According to r²SCAN, tetragonal barium ruthenium silicide Ba₈RuSi (space group No. 129) has a cell volume of 1111 Å³ and a number of atoms in the cell of 20.